{"formula": "Al4P2AsSb", "sg": "Pmm2", "xc": "GFN1-xTB (tight binding)", "conventional cell volume (8 atoms) [Å³]": 177.6, "volume per atom [Å³]": 22.20}
{"formula": "Cr3Mn5", "sg": "No. 65", "xc": "r²SCAN", "conventional cell volume [Å³]": 230.2, "number of atoms in the cell": 16, "volume per atom [Å³]": 14.39}
{"formula": "K2OsO2Cl4", "sg": "No. 139", "xc": "GGA-PBEsol", "conventional cell volume (18 atoms) [Å³]": 419.3, "volume per atom [Å³]": 23.29}
{"formula": "Al2BAs3", "sg": "Imm2", "xc": "GGA-PBEsol", "conventional cell volume [Å³]": 233.5, "number of formula units Z": 2}